First-principles data

GaCu2Ni9 in P4/mmm / r²SCAN / average interband ε₂ between 800 and 2500 nm 48
NiLa6Ge2S14 in P3, for T = 300 K / r²SCAN / lattice thermal conductivity κL 1.6 W/(m·K) / isotope-pure lattice thermal conductivity (LTC) 1.6 W/(m·K) / phonon thermal conductivity for a grain size of 100 nm 1.1 W/(m·K) / lattice component of thermal diffusivity 0.97 mm²/s / constant-volume volumetric heat capacity ρc_v 1.62 MJ/(m³ K) / anharmonic phonon linewidth as a percentage of phonon frequency (weighted by heat capacity) 2.4